Simulation summary

- TaV2W3 (space group P4/mmm), Nb substituting for W (next to 8 V and 6 W), 1 in 12: r²SCAN+D3(BJ)-ATM density of states N(E) averaged over approximately EF ± 0.4 eV 0.860 states/eV per atom
- Ru₆NbTa₂Ti₃ (space group No. 42), vanadium on the Ti site (site 3 of 3), sublattice concentration 1/6: r²SCAN+D3(BJ) density of states N(E) averaged over approximately EF ± 0.4 eV 0.918 states/eV per atom, degree of spin polarisation around EF 17.56 %, net magnetic moment of the simulation cell (spin only) 2.62 μ_B, max. atomic spin moment ms 1.805 μ_B
- Y2Ru6Al3B (space group P-6m2): LDA density of states N(E) averaged over approximately EF ± 0.4 eV 1.055 states/eV per atom
- ZnAgTe₂ (space group No. 38): HSE06 density of states N(E) averaged over approximately EF ± 0.4 eV 0.454 states/eV per atom